Simulation summary

formula & symmetry & case & functional & result \\
\hline
CuAu4Si & P4/mmm & - & DFT (r2SCAN) & bulk resistivity times mean free path along the axis where the product is largest 10.8 ×10⁻¹⁶ Ω m² \\
gallium nitride & - & nearest-neighbor B(Ga)–In(Ga) pair & hybrid DFT (HSE06) & binding energy of the complex for EF at the VBM (positive if bound) 0.23 eV; binding energy of the complex for EF at midgap (positive if bound) 0.15 eV; binding energy of the complex for EF at the CBM (positive if bound) 0.15 eV; binding energy of the complex for neutral defects (positive if bound) 0.15 eV \\
SrTiN2 & - & thin (100)-oriented layer, approximately 10 Å thick, with Zr on the outermost Ti sites & DFT (PBEsol) & ionization energy 2.92 eV \\
MnIrCuGa & F-43m & - & DFT (r2SCAN) & total magnetic moment per atom 0.00 Bohr magnetons per atom \\